{"compound": "Rh2Pd3Pt3", "space_group": "Immm", "method": "r²SCAN with spin–orbit coupling", "MAE/V [MJ/m³]": 0.82, "magnetocrystalline anisotropy (MCA) [meV per magnetic atom]": 0.31, "magnetic anisotropy field HK [T]": 4.7, "dimensionless magnetic hardness (κ)": 2.31, "BH_max limit [kJ/m³]": 39, "magnetization due to electron spin [T]": 0.44}
{"compound": "Co2NiPd6", "space_group": "C2/m, #12", "method": "r²SCAN with spin–orbit coupling", "MAE/V [MJ/m³]": 0.56, "magnetocrystalline anisotropy (MCA) [meV per magnetic atom]": 0.14, "magnetic anisotropy field HK [T]": 2.1, "dimensionless magnetic hardness (κ)": 1.25, "BH_max limit [kJ/m³]": 89, "magnetization due to electron spin [T]": 0.67}
{"compound": "RbFe(SeO4)2", "space_group": "P321, #150", "method": "r²SCAN with spin–orbit coupling", "MAE/V [MJ/m³]": -0.060, "magnetocrystalline anisotropy (MCA) [meV per magnetic atom]": -0.072, "magnetization due to electron spin [T]": 0.30}
{"compound": "MgCrPd6", "space_group": "P4/mmm, #123", "method": "r²SCAN with spin–orbit coupling", "MAE/V [MJ/m³]": -0.22, "magnetocrystalline anisotropy (MCA) [meV per magnetic atom]": -0.16}
{"compound": "Ba3YFe2O9", "space_group": "P3m1, #156", "method": "r²SCAN with spin–orbit coupling", "MAE/V [MJ/m³]": 0.044, "magnetocrystalline anisotropy (MCA) [meV per magnetic atom]": 0.029, "magnetization due to electron spin [T]": 0.22}
{"compound": "Fe3NiPt12", "space_group": "P4/mmm, #123", "method": "r²SCAN with spin–orbit coupling", "MAE/V [MJ/m³]": -1.19, "magnetocrystalline anisotropy (MCA) [meV per magnetic atom]": -0.43, "magnetization due to electron spin [T]": 0.78}
{"compound": "LaFeNiSi2", "space_group": "I-4m2, #119", "method": "r²SCAN with spin–orbit coupling", "MAE/V [MJ/m³]": 0.26, "magnetocrystalline anisotropy (MCA) [meV per magnetic atom]": 0.13}
{"compound": "Fe2Pd6Au", "space_group": "C2/m, #12", "method": "r²SCAN with spin–orbit coupling", "MAE/V [MJ/m³]": 0.21, "magnetocrystalline anisotropy (MCA) [meV per magnetic atom]": 0.086, "magnetic anisotropy field HK [T]": 0.70, "dimensionless magnetic hardness (κ)": 0.69, "BH_max limit [kJ/m³]": 109, "magnetization due to electron spin [T]": 0.74}
{"compound": "Ta3MnGa2C2", "space_group": "P3m1, #156", "method": "r²SCAN with spin–orbit coupling", "MAE/V [MJ/m³]": 0.31, "magnetocrystalline anisotropy (MCA) [meV per magnetic atom]": 0.21, "magnetic anisotropy field HK [T]": 2.5, "dimensionless magnetic hardness (κ)": 1.97, "BH_max limit [kJ/m³]": 20, "magnetization due to electron spin [T]": 0.32}
{"compound": "Cr2AsSe", "space_group": "P-6m2, #187", "method": "r²SCAN with spin–orbit coupling", "MAE/V [MJ/m³]": 0.10, "magnetocrystalline anisotropy (MCA) [meV per magnetic atom]": 0.024, "magnetic anisotropy field HK [T]": 0.23, "dimensionless magnetic hardness (κ)": 0.32, "BH_max limit [kJ/m³]": 166, "magnetization due to electron spin [T]": 1.13}
{"compound": "Hf5Mn4Cu", "space_group": "P4/mmm, #123", "method": "r²SCAN with spin–orbit coupling", "MAE/V [MJ/m³]": 11.1, "magnetocrystalline anisotropy (MCA) [meV per magnetic atom]": 5.8}
{"compound": "Cu2MnAlTe4", "space_group": "I-42m", "method": "r²SCAN with spin–orbit coupling", "MAE/V [MJ/m³]": 0.20, "magnetocrystalline anisotropy (MCA) [meV per magnetic atom]": 0.27, "magnetic anisotropy field HK [T]": 2.3, "dimensionless magnetic hardness (κ)": 2.31, "BH_max limit [kJ/m³]": 9, "magnetization due to electron spin [T]": 0.21}
{"compound": "HfCrFe", "space_group": "Imma", "method": "r²SCAN with spin–orbit coupling", "MAE/V [MJ/m³]": 2.45, "dimensionless magnetic hardness (κ)": 3.83, "BH_max limit [kJ/m³]": 42, "magnetization due to electron spin [T]": 0.46}
{"compound": "FeCo2SnN", "space_group": "P4/mmm, #123", "method": "r²SCAN with spin–orbit coupling", "MAE/V [MJ/m³]": -2.14, "magnetocrystalline anisotropy (MCA) [meV per magnetic atom]": -0.26, "magnetization due to electron spin [T]": 0.22}
{"compound": "RbMn(SO4)2", "space_group": "C2/m", "method": "r²SCAN with spin–orbit coupling", "MAE/V [MJ/m³]": 0.65, "magnetocrystalline anisotropy (MCA) [meV per magnetic atom]": 0.72}
{"compound": "LaCrRuP2", "space_group": "I-4m2", "method": "r²SCAN with spin–orbit coupling", "MAE/V [MJ/m³]": 1.05, "magnetocrystalline anisotropy (MCA) [meV per magnetic atom]": 0.58}